DFT results

DFT (r2SCAN) predicts that PdAg6Au2 [C2/m] has a plasma frequency of 7.54 eV, a rms Fermi velocity of 12.1 ×10⁵ m/s, a resistivity times mean free path of 10.6 ×10⁻¹⁶ Ω m², a lowest plasma frequency of 7.35 eV, a highest plasma frequency of 7.68 eV and a resistivity times mean free path along best axis of 10.3 ×10⁻¹⁶ Ω m². r2SCAN+rVV10 shifted to the HSE06 gap predicts that C$_{9}$H$_{9}$N$_{3}$O$_{4}$ [P$\bar{1}$] has a refractive index at 589 nm (at 21° from a) of 1.49, a refractive index at 589 nm (perpendicular to the ac plane) of 1.80 and a refractive index at 589 nm (at 20° from c) of 1.84.